formula; space group; theory; ratio of absorption cross-section to particle volume for a small sphere suspended in water at wavelengths of 400 to 700 nm [μm²/μm³]; ratio of absorption cross-section to particle volume for a small sphere suspended in water at wavelengths of 700 to 1350 nm [μm²/μm³]
LaPt4Si12; Im-3; DFT (r2SCAN); 14; 7.0
tetragonal LaTaRu; P4/nmm; DFT (r2SCAN); 11; 5.3
Sr2YPt4In3; P-4m2; DFT (r2SCAN); 26; 6.5
cubic PtCuZnGa; F-43m; DFT (r2SCAN); 28; 1.2
monoclinic Sc3Pd2Ge4; C2/m; DFT (r2SCAN); 14; 5.3
ScNiZn2; Cmcm; DFT (r2SCAN); 16; 5.7
orthorhombic La2Cu3Si; Fmmm; DFT (r2SCAN); 24; 5.6
tetragonal Ba4BiP; P4/mmm; r2SCAN+rVV10; 9.6; 6.0
Sc2CuIn8; P4/mmm; DFT (r2SCAN); 11; 3.5
tetragonal K3Ag2Br7; I4/mmm; r2SCAN+rVV10; 11; 33
tetragonal Nb3Ag2; I4/mmm; DFT (r2SCAN); 11; 4.2
BiHfTe; R-3m; r2SCAN+rVV10; 22; 5.3
tetragonal LaMg2PtAu; I4mm; DFT (r2SCAN); 28; 5.2
BaAg2GaS4; I222; DFT (r2SCAN); 4.5; 8.9
orthorhombic BaSr2Pd2; Cmc2_1; r2SCAN+rVV10; 28; 8.5
Y3AuN; Pm-3m; DFT (r2SCAN); 18; 10